Simulation summary

| Compound | Symmetry | System | Theory | Remark | Result |
|---|---|---|---|---|---|
| YAgZnAl2 | I4mm | - | DFT-PBEsol | - | enthalpy of formation -0.4 eV per atom |
| Yb(OH)2Cl | Pnma | at 300 K | r²SCAN+rVV10 | - | κL along b in a single 100 nm grain 6.0 W/m-K; phonon thermal conductivity in the c direction inside one 100 nm grain 3.3 W/m-K |
| orthorhombic titanium oxysulfate | Pnma | oxygen vacancy defect, 4a site (0, 0, 0), most favorable growth conditions for the defect | r²SCAN with HSE06 band edges | further charges may be stable; The perfect crystal gains by a distortion that a defect or a carrier set off in another calculation, so it is probably unstable at 0 K, and these numbers are for the undistorted form | formation energy in the +2 charge state with the Fermi level at the valence band maximum -3.82 eV; formation energy in the +1 charge state with the Fermi level at the valence band maximum -1.20 eV |
| orthorhombic CdCa2Sb2 | Pnma | - | G0W0 from r²SCAN (with r²SCAN's spin-orbit coupling added) | - | computed spin-orbit-corrected G0W0 minimum direct gap 1.13 eV; computed G0W0+SOC direct–fundamental gap difference 0.00 eV |
| orthorhombic PNSe | I212121 | - | DFT-PBEsol | - | lowest q = 0 optical phonon frequency ν_opt (minus sign if imaginary) 56.66 1/cm; mean clamped-ion dielectric constant 6.122; long-wavelength index of refraction (isotropic average) 2.474 |
| 2D heterostructure antimonene/InSe | - | - | HSE06 with r²SCAN's spin-orbit shift | - | computed energy gap of InSe 2.388 eV; computed energy gap of antimonene 1.466 eV |
| tetragonal GaIr4Sc5 | P4/mmm | - | DFT-r2SCAN | - | mean Bader basin volume V_Bader of Sc 9.9 Å3; mean Bader basin volume V_Bader of Ir 24.4 Å3; mean Bader basin volume V_Bader of Ga 22.9 Å3 |
| monoclinic C3H4KN7O(10-1) surface | P21 | outermost layer K (out of KH), subsurface O, H (out of KH) and HN2 | r²SCAN+rVV10 | - | scalar surface stress ½ Tr f (positive if tensile) 0.0 N/m |
| orthorhombic PtNa2S2 | Immm | - | DD-r²SCANH | - | computed E_gap 2.0 eV |
| monoclinic Sc6As2P3Se | C2/m | - | DFT-r2SCAN | - | ε′(633 nm) 10; dielectric loss factor ε″ at 633 nm wavelength 11 |
| monoclinic Sn3Rb2Cl8 | C2/m | - | r²SCAN+rVV10 | - | centre of gravity of the occupied Cl 3p states with respect to the top of the valence band -2.49 eV |
| trigonal In2Ti4BN | P-3m1 | - | DFT-r2SCAN | - | elastic stiffness constant C11 251 GPa; elastic stiffness constant C12 85.3 GPa; elastic stiffness constant C13 60.0 GPa; elastic stiffness constant C33 250 GPa; elastic stiffness constant C44 88.1 GPa; elastic stiffness constant C14 -0.5 GPa |